Within HSE, Si→Se substitution at the NiSi(212)/Si(001) junction interface (at a coverage of 1.69 × 10¹⁴ atoms cm⁻²) (remark: the contact is strongly strained; an idealized interface; the same calculation in r2SCAN failed its lab check) is found to have an energy relative to the main interface site (in place of Si, in the interior of Si) of 1.59 eV, an energy relative to the main interface site (in place of Si, in the third atomic layer of Si) of 0.33 eV, an energy relative to the main interface site (in place of Si, in the second atomic layer of Si) of 0.21 eV, an energy relative to the main interface site (in place of Si, in the first atomic layer of Si) of 0.00 eV and an energy relative to the main interface site (in place of Si, in the interior of NiSi) of 1.32 eV.